Calculated properties

glassy Hf$_{0.52}$Sc$_{0.48}$O$_x$N$_y$ (N/(N+O) = 0.5) was studied in r2SCAN+rVV10 (remark: a learned potential made the glass), where its vibrational entropy at 300 K equals 2.35 k_B per atom and its zero-point energy equals 68.1 meV/atom.
glassy ZnO-GeO$_2$-WO$_3$ (28 mol% GeO$_2$ and 20 mol% WO$_3$, balance ZnO) was studied in r2SCAN+rVV10 (remark: a learned potential made the glass), where its vibrational entropy at 300 K equals 2.61 k_B per atom and its zero-point energy equals 69.7 meV/atom.
glassy Sn$_{0.74}$Hf$_{0.26}$O$_2$ was studied in r2SCAN+rVV10 (remark: a learned potential made the glass), where its vibrational entropy at 300 K equals 2.37 k_B per atom and its zero-point energy equals 68.8 meV/atom.
amorphous Si44N32C24 at 2.489 g/cm³ was studied in r2SCAN+rVV10 (remark: a learned potential made the glass), where its vibrational entropy at 300 K equals 1.34 k_B per atom and its zero-point energy equals 103 meV/atom.
glassy Se$_{55}$As$_{45}$ was studied in r2SCAN+rVV10 (remark: a learned potential made the glass), where its vibrational entropy at 300 K equals 5.02 k_B per atom and its zero-point energy equals 26.3 meV/atom.
melt-quenched amorphous Zr$_{68}$P$_{19}$Si$_8$Pt$_5$ was studied in r2SCAN meta-GGA (remark: a learned potential made the glass), where its vibrational entropy at 300 K equals 3.93 k_B per atom and its zero-point energy equals 34.0 meV/atom.
Within r2SCAN+rVV10, glassy SiO$_2$-MgO-B$_2$O$_3$ (25.7 mol% MgO and 7 mol% B$_2$O$_3$, balance SiO$_2$) (remark: a learned potential made the glass) is found to have a vibrational entropy at 300 K of 1.74 k_B per atom and a zero-point energy of 102 meV/atom.
melt-quenched amorphous Co$_{79}$B$_{21}$ was studied in r2SCAN meta-GGA (remark: a learned potential made the glass), where its vibrational entropy at 300 K equals 3.01 k_B per atom and its zero-point energy equals 48.9 meV/atom.
Within r2SCAN+rVV10, amorphous Sn54Zn23Zr14W9 oxide (remark: a learned potential made the glass) is found to have a vibrational entropy at 300 K of 2.44 k_B per atom and a zero-point energy of 67.8 meV/atom.
Within r2SCAN+rVV10, glassy Te$_{39}$Sb$_{36}$Se$_{25}$ (remark: a learned potential made the glass) is found to have a vibrational entropy at 300 K of 5.85 k_B per atom and a zero-point energy of 18.5 meV/atom.
Within r2SCAN+rVV10, glassy MgO-doped HfO$_2$ (16 mol% MgO) (remark: a learned potential made the glass) is found to have a vibrational entropy at 300 K of 2.41 k_B per atom and a zero-point energy of 67.9 meV/atom.
amorphous Zr53B25Nb22 was studied in r2SCAN meta-GGA (remark: a learned potential made the glass), where its vibrational entropy at 300 K equals 3.62 k_B per atom and its zero-point energy equals 43.3 meV/atom.
glassy Ta$_2$O$_5$-HfO$_2$ (27.6 mol% HfO$_2$, balance Ta$_2$O$_5$) was studied in r2SCAN+rVV10 (remark: a learned potential made the glass), where its vibrational entropy at 300 K equals 2.45 k_B per atom and its zero-point energy equals 71.3 meV/atom.
Within r2SCAN meta-GGA, melt-quenched amorphous Zr$_{63}$Ta$_{37}$ (remark: a learned potential made the glass; some cells are partly ordered) is found to have a vibrational entropy at 300 K of 4.94 k_B per atom and a zero-point energy of 22.9 meV/atom.
Within r2SCAN+rVV10, glassy C$_{0.61}$H$_{0.39}$ (density 1.654 g/cm³) (remark: a learned potential made the glass) is found to have a vibrational entropy at 300 K of 0.726 k_B per atom and a zero-point energy of 220 meV/atom.
Within r2SCAN+rVV10, glassy In$_{0.88}$Zn$_{0.12}$O$_{1.44}$ (remark: a learned potential made the glass) is found to have a vibrational entropy at 300 K of 2.74 k_B per atom and a zero-point energy of 59.1 meV/atom.